Computed values

Crystal	Symmetry	Functional	Unit cell volume (Z = 4) [Å³]
Nb2CoCu	I4/mmm, no. 139	r²SCAN	230.5